Simulation summary

monoclinic Ba$_{4}$Tl$_{3}$InP$_{4}$ (space group Cm) by r2SCAN meta-GGA → min. optical phonon freq. at Γ (imag. as negative) 44.38 cm⁻¹